{"compound": "Au3Sn2Ge2", "space_group": "C2/m", "method": "r²SCAN", "interband imaginary permittivity ε″ at 0.5 eV": 99, "interband imaginary permittivity ε″ at 0.75 eV": 95, "interband imaginary permittivity ε″ at 1 eV": 71, "interband imaginary permittivity ε″ at 1.25 eV": 53, "interband imaginary permittivity ε″ at 1.5 eV": 46, "interband imaginary permittivity ε″ at 2 eV": 24}